a-As$_{5}$Sb$_{2}$Te$_{3}$
functional: r2SCAN+rVV10
remark: a learned potential made the glass; this method failed its lab check; its conductivities tend to be low
Allen-Feldman thermal conductivity (100 K): 0.148 W/(m K)
Allen-Feldman thermal conductivity (150 K): 0.154 W/(m K)
Allen-Feldman thermal conductivity (200 K): 0.156 W/(m K)
Allen-Feldman thermal conductivity (250 K): 0.158 W/(m K)
Allen-Feldman thermal conductivity (400 K): 0.159 W/(m K)
Allen-Feldman thermal conductivity (500 K): 0.159 W/(m K)